Computed values

Calculations on rocksalt LuSe (Fm3̄m) with PET-MAD-S 1.6 (machine-learned potential) yield a volume of the conventional unit cell of 177.7 Å³ and a number of atoms in the cell of 8.

Calculations on TaRhCoCu (F4̄3m) with r2SCAN yield a volume of the conventional unit cell of 211.8 Å³, a number of formula units Z of 4 and a volume per atom of 13.24 Å³.

With PBEsol, we obtain for NaCd2InS4 (Fmm2) a volume of the conventional unit cell of 813.5 Å³ and a number of formula units Z of 4.

With r2SCAN, we obtain for AgIn₂S₃Cl (R3̄m) a volume of the conventional unit cell (hexagonal axes, 42 atoms) of 979.4 Å³ and a volume per atom of 23.32 Å³.